Computed values

PS3Y4 in Pm-3m, No. 221 was studied in DFT-r2SCAN, where its EFG tensor eigenvalue Vzz for P equals 0.00 ×10²¹ V/m², its EFG tensor eigenvalue Vzz for S equals 0.66 ×10²¹ V/m², its EFG asymmetry parameter η at the S site equals 0.00, its magnitude of CQ(S) equals 1.10 MHz and its highest-frequency S NQR line equals 0.550 MHz. Within DFT-r2SCAN, MgSc4Zn in P4/mmm, No. 123 is found to have an EFG tensor eigenvalue Vzz for Mg of -0.45 ×10²¹ V/m², an EFG asymmetry parameter η at the Mg site of 0.00, a magnitude of CQ(Mg) of 2.14 MHz, a highest-frequency Mg NQR line of 0.643 MHz, an EFG tensor eigenvalue Vzz for Zn of -0.98 ×10²¹ V/m² and an EFG asymmetry parameter η at the Zn site of 0.00. Fe3Ni2O24P6Sn in R3, No. 146 was studied in r2SCAN+U, where its EFG tensor eigenvalue Vzz for Sn equals 0.81 ×10²¹ V/m² and its EFG asymmetry parameter η at the Sn site equals 0.00. CaRhSi4 in C2/m, No. 12 was studied in DFT-r2SCAN, where its EFG tensor eigenvalue Vzz for Ca equals 1.90 ×10²¹ V/m², its EFG asymmetry parameter η at the Ca site equals 0.99, its magnitude of CQ(Ca) equals 1.88 MHz, its highest-frequency Ca NQR line equals 0.359 MHz, its EFG tensor eigenvalue Vzz for Rh equals -4.07 ×10²¹ V/m² and its EFG asymmetry parameter η at the Rh site equals 0.50. Fe3Hf2Ta in P4/mmm, No. 123 was studied in DFT-r2SCAN, where its EFG tensor eigenvalue Vzz for Hf equals -5.03 ×10²¹ V/m², its EFG asymmetry parameter η at the Hf site equals 0.94, its magnitude of CQ(Hf) equals 410 MHz, its highest-frequency Hf NQR line equals 79.6 MHz, its EFG tensor eigenvalue Vzz for Ta equals -4.53 ×10²¹ V/m² and its EFG asymmetry parameter η at the Ta site equals 0.14. Within DFT-r2SCAN, Sr4AgAuN in Cmcm is found to have an EFG tensor eigenvalue Vzz for Ag of 3.50 ×10²¹ V/m², an EFG asymmetry parameter η at the Ag site of 0.02, an EFG tensor eigenvalue Vzz for N of 1.22 ×10²¹ V/m², an EFG asymmetry parameter η at the N site of 0.03, a magnitude of CQ(N) of 0.605 MHz and a highest-frequency N NQR line of 0.459 MHz. AlIn2Se6Y in C2/c, No. 15 was studied in r2SCAN+rVV10, where its EFG tensor eigenvalue Vzz for Y equals -4.72 ×10²¹ V/m², its EFG asymmetry parameter η at the Y site equals 0.21, its EFG tensor eigenvalue Vzz for In equals -11.5 ×10²¹ V/m², its EFG asymmetry parameter η at the In site equals 0.52, its magnitude of CQ(In) equals 214 MHz and its highest-frequency In NQR line equals 34.9 MHz. GaPaTc2 in P4/mmm, No. 123 was studied in DFT-r2SCAN, where its EFG tensor eigenvalue Vzz for Tc equals -10.2 ×10²¹ V/m², its EFG asymmetry parameter η at the Tc site equals 0.47, its magnitude of CQ(Tc) equals 31.9 MHz, its highest-frequency Tc NQR line equals 5.23 MHz, its EFG tensor eigenvalue Vzz for Ga equals 2.97 ×10²¹ V/m² and its EFG asymmetry parameter η at the Ga site equals 0.00. Within DFT-r2SCAN, La5Pt2As in I4/mcm is found to have an EFG tensor eigenvalue Vzz for As of -3.21 ×10²¹ V/m², an EFG asymmetry parameter η at the As site of 0.00, a magnitude of CQ(As) of 24.1 MHz and a highest-frequency As NQR line of 12.1 MHz. Within r2SCAN+rVV10, needle-like strontium hafnium selenide in Pnma, No. 62 is found to have an EFG tensor eigenvalue Vzz for Sr of 1.19 ×10²¹ V/m², an EFG asymmetry parameter η at the Sr site of 0.35, a magnitude of CQ(Sr) of 8.76 MHz, a highest-frequency Sr NQR line of 1.45 MHz, an EFG tensor eigenvalue Vzz for Hf of -9.65 ×10²¹ V/m² and an EFG asymmetry parameter η at the Hf site of 0.45. HfN8Sc4Zr3 in R-3m, No. 166 was studied in DFT-r2SCAN, where its EFG tensor eigenvalue Vzz for Hf equals -1.35 ×10²¹ V/m², its EFG asymmetry parameter η at the Hf site equals 0.00, its magnitude of CQ(Hf) equals 110 MHz, its highest-frequency Hf NQR line equals 23.6 MHz, its EFG tensor eigenvalue Vzz for Zr equals 0.44 ×10²¹ V/m² and its EFG asymmetry parameter η at the Zr site equals 0.95. CsUSe2F in P21/m was studied in r2SCAN+rVV10, where its EFG tensor eigenvalue Vzz for Cs equals -2.52 ×10²¹ V/m², its EFG asymmetry parameter η at the Cs site equals 0.12, its magnitude of CQ(Cs) equals 0.209 MHz, its highest-frequency Cs NQR line equals 0.045 MHz, its EFG tensor eigenvalue Vzz for F equals 2.06 ×10²¹ V/m² and its EFG asymmetry parameter η at the F site equals 0.10. Within DFT-r2SCAN, As3InPt4Sr2 in P-4m2, No. 115 is found to have an EFG tensor eigenvalue Vzz for Sr of -1.69 ×10²¹ V/m², an EFG asymmetry parameter η at the Sr site of 0.66, a magnitude of CQ(Sr) of 12.5 MHz, a highest-frequency Sr NQR line of 2.00 MHz, an EFG tensor eigenvalue Vzz for In of -9.69 ×10²¹ V/m² and an EFG asymmetry parameter η at the In site of 0.00. Ni8In2As in P4/mmm was studied in DFT-r2SCAN, where its EFG tensor eigenvalue Vzz for In equals -1.06 ×10²¹ V/m², its EFG asymmetry parameter η at the In site equals 0.00, its magnitude of CQ(In) equals 19.7 MHz, its highest-frequency In NQR line equals 3.28 MHz, its EFG tensor eigenvalue Vzz for As equals 3.50 ×10²¹ V/m² and its EFG asymmetry parameter η at the As site equals 0.00. Tb(HCO2)3 (terbium triformate) in R3m, No. 160 was studied in DFT-r2SCAN, where its EFG tensor eigenvalue Vzz for H equals 2.38 ×10²¹ V/m², its EFG asymmetry parameter η at the H site equals 0.06, its magnitude of CQ(H) equals 0.165 MHz, its highest-frequency H NQR line equals 0.126 MHz, its EFG tensor eigenvalue Vzz for C equals 4.53 ×10²¹ V/m² and its EFG asymmetry parameter η at the C site equals 0.66. Within DFT-r2SCAN, Ba2O6OsRu in R-3m, No. 166 is found to have an EFG tensor eigenvalue Vzz for Ru of 6.45 ×10²¹ V/m², an EFG asymmetry parameter η at the Ru site of 0.00, a magnitude of CQ(Ru) of 71.7 MHz and a highest-frequency Ru NQR line of 21.5 MHz. Within DFT-r2SCAN, Nb2Pd4Pt in C2/m, No. 12 is found to have an EFG tensor eigenvalue Vzz for Nb of 1.22 ×10²¹ V/m², an EFG asymmetry parameter η at the Nb site of 0.44, a magnitude of CQ(Nb) of 9.46 MHz and a highest-frequency Nb NQR line of 1.55 MHz. Within DFT-r2SCAN, Ag3Sn in Pmm2, No. 25 is found to have an EFG tensor eigenvalue Vzz for Sn of -5.85 ×10²¹ V/m² and an EFG asymmetry parameter η at the Sn site of 0.99. Within DFT-r2SCAN, Al4La2O9 in Pbam, No. 55 is found to have an EFG tensor eigenvalue Vzz for La of -35.5 ×10²¹ V/m², an EFG asymmetry parameter η at the La site of 0.13, a magnitude of CQ(La) of 177 MHz and a highest-frequency La NQR line of 37.8 MHz. Within DFT-r2SCAN, EuMgPb2 in P4/mmm, No. 123 is found to have an EFG tensor eigenvalue Vzz for Eu of -1.82 ×10²¹ V/m², an EFG asymmetry parameter η at the Eu site of 0.00, a magnitude of CQ(Eu) of 39.8 MHz, a highest-frequency Eu NQR line of 11.9 MHz, an EFG tensor eigenvalue Vzz for Mg of 0.21 ×10²¹ V/m² and an EFG asymmetry parameter η at the Mg site of 0.00. Ca2AgIn3 in Pmm2 was studied in DFT-r2SCAN, where its EFG tensor eigenvalue Vzz for Ag equals 13.7 ×10²¹ V/m² and its EFG asymmetry parameter η at the Ag site equals 0.05. C10H20Cl2N4Pd in P21/c was studied in r2SCAN+rVV10, where its EFG tensor eigenvalue Vzz for Cl equals 17.9 ×10²¹ V/m², its EFG asymmetry parameter η at the Cl site equals 0.19, its magnitude of CQ(Cl) equals 35.3 MHz and its highest-frequency Cl NQR line equals 17.8 MHz. Within DFT-r2SCAN, CuS5Y7 in Cmcm, No. 63 is found to have an EFG tensor eigenvalue Vzz for Cu of -3.52 ×10²¹ V/m², an EFG asymmetry parameter η at the Cu site of 0.19, a magnitude of CQ(Cu) of 18.7 MHz and a highest-frequency Cu NQR line of 9.43 MHz. Within DFT-r2SCAN, Ca2IrO6Ru in C2/m, No. 12 is found to have an EFG tensor eigenvalue Vzz for Ca of 0.42 ×10²¹ V/m², an EFG asymmetry parameter η at the Ca site of 0.45, a magnitude of CQ(Ca) of 0.411 MHz, a highest-frequency Ca NQR line of 0.086 MHz and an EFG tensor eigenvalue Vzz for Ru of 11.2 ×10²¹ V/m². Within r2SCAN+rVV10, SiSe2 (silicon(IV) selenide) in P-4m2, No. 115 is found to have an EFG tensor eigenvalue Vzz for Si of 0.172 ×10²¹ V/m², an EFG asymmetry parameter η at the Si site of 0.00, an EFG tensor eigenvalue Vzz for Se of -40.0 ×10²¹ V/m² and an EFG asymmetry parameter η at the Se site of 0.47. Within DFT-r2SCAN, Co15Ga2Sm2 in R-3m, No. 166 is found to have an EFG tensor eigenvalue Vzz for Ga of 1.78 ×10²¹ V/m², an EFG asymmetry parameter η at the Ga site of 0.00, a magnitude of CQ(Ga) of 7.35 MHz and a highest-frequency Ga NQR line of 3.68 MHz. GeRh2Sr2 in Fdd2, No. 43 was studied in DFT-r2SCAN, where its EFG tensor eigenvalue Vzz for Sr equals -8.91 ×10²¹ V/m², its EFG asymmetry parameter η at the Sr site equals 0.75, its magnitude of CQ(Sr) equals 65.7 MHz, its highest-frequency Sr NQR line equals 10.4 MHz, its EFG tensor eigenvalue Vzz for Rh equals -10.1 ×10²¹ V/m² and its EFG asymmetry parameter η at the Rh site equals 0.18. TlBiSiS4 in P21/c was studied in r2SCAN+rVV10, where its EFG tensor eigenvalue Vzz for Si equals 1.38 ×10²¹ V/m² and its EFG asymmetry parameter η at the Si site equals 0.62. Within DFT-r2SCAN, Ag7Se3Te in Cm, No. 8 is found to have an EFG tensor eigenvalue Vzz for Te of -20.7 ×10²¹ V/m² and an EFG asymmetry parameter η at the Te site of 0.03. Ag2Au8Rh in C2/m, No. 12 was studied in DFT-r2SCAN, where its EFG tensor eigenvalue Vzz for Rh equals -2.25 ×10²¹ V/m², its EFG asymmetry parameter η at the Rh site equals 0.31 and its EFG tensor eigenvalue Vzz for Ag equals 1.31 ×10²¹ V/m². La2MgAs2 in P4/mbm was studied in r2SCAN+rVV10, where its EFG tensor eigenvalue Vzz for La equals -10.6 ×10²¹ V/m², its EFG asymmetry parameter η at the La site equals 0.12, its magnitude of CQ(La) equals 53.0 MHz, its highest-frequency La NQR line equals 11.3 MHz, its EFG tensor eigenvalue Vzz for Mg equals -0.93 ×10²¹ V/m² and its EFG asymmetry parameter η at the Mg site equals 0.00. Within DFT-r2SCAN, AgLaZn2 in Cmcm, No. 63 is found to have an EFG tensor eigenvalue Vzz for Zn of -2.87 ×10²¹ V/m², an EFG asymmetry parameter η at the Zn site of 0.45, a magnitude of CQ(Zn) of 8.47 MHz and a highest-frequency Zn NQR line of 2.45 MHz.